In3Rh3Zn (space group R-3m, #166) was studied in DFT (r2SCAN), where its mean interband ε2 from 800 to 2500 nm equals 41.
Within DFT (r2SCAN), BaCu2Sb2 (space group C2/m, #12) is found to have a mean interband ε2 from 800 to 2500 nm of 16.
Rh3V2 (space group Immm, #71) was studied in DFT (r2SCAN), where its mean interband ε2 from 800 to 2500 nm equals 43.
CdGa2InSr (space group I-4m2, #119) was studied in DFT (r2SCAN), where its mean interband ε2 from 800 to 2500 nm equals 22.
Mg3Ni2Sn2 (space group R-3m, #166) was studied in DFT (r2SCAN), where its mean interband ε2 from 800 to 2500 nm equals 18.
Within DFT (r2SCAN), ordered Mg2PdGe0.5Si0.5 (space group P-6m2, #187) is found to have a mean interband ε2 from 800 to 2500 nm of 15.
Ba2Sb4Sn2Sr (space group C2/m, #12) was studied in r2SCAN+rVV10, where its mean interband ε2 from 800 to 2500 nm equals 17.
Ge2LaMg3 (space group C2/m, #12) was studied in DFT (r2SCAN), where its mean interband ε2 from 800 to 2500 nm equals 31.
Within r2SCAN+rVV10, La4Sb2O (space group I4/mmm) is found to have a mean interband ε2 from 800 to 2500 nm of 22.
Au7Ga2Zn2 (space group Imm2, #44) was studied in DFT (r2SCAN), where its mean interband ε2 from 800 to 2500 nm equals 48.
Within DFT (r2SCAN), Cu12Au3Zn (space group P4/mmm) is found to have a mean interband ε2 from 800 to 2500 nm of 16.
Within DFT (r2SCAN), YSnSi (space group Cmcm) is found to have a mean interband ε2 from 800 to 2500 nm of 26.
MnRhTi2 (space group P4/mmm, #123) was studied in DFT (r2SCAN), where its mean interband ε2 from 800 to 2500 nm equals 43.
Within DFT (r2SCAN), Au8Al2Bi (space group C2/m) is found to have a mean interband ε2 from 800 to 2500 nm of 67.
Within DFT (r2SCAN), Au8CaGa4 (space group I4/mmm, #139) is found to have a mean interband ε2 from 800 to 2500 nm of 48.
Ca4MgAg5 (space group P4/mmm) was studied in DFT (r2SCAN), where its mean interband ε2 from 800 to 2500 nm equals 13.
Within DFT (r2SCAN), AlZnZr (space group P-6m2, #187) is found to have a mean interband ε2 from 800 to 2500 nm of 21.
Within DFT (r2SCAN), CrV2W2 (space group C2/m, #12) is found to have a mean interband ε2 from 800 to 2500 nm of 49.
Al6AuGd2Si4 (space group R-3m, #166) was studied in DFT (r2SCAN), where its mean interband ε2 from 800 to 2500 nm equals 16.
CGaNbV (space group P-3m1, #164) was studied in DFT (r2SCAN), where its mean interband ε2 from 800 to 2500 nm equals 27.
ordered Pt3In0.5Ga0.5 (space group P4/mmm, #123) was studied in DFT (r2SCAN), where its mean interband ε2 from 800 to 2500 nm equals 26.
La3Mn2N6 (space group I4/mmm) was studied in DFT (r2SCAN), where its mean interband ε2 from 800 to 2500 nm equals 7.4.
Ge2PtSr2 (space group C2/m, #12) was studied in DFT (r2SCAN), where its mean interband ε2 from 800 to 2500 nm equals 22.
Within DFT (r2SCAN), N2NiTi4 (space group Cmcm, #63) is found to have a mean interband ε2 from 800 to 2500 nm of 35.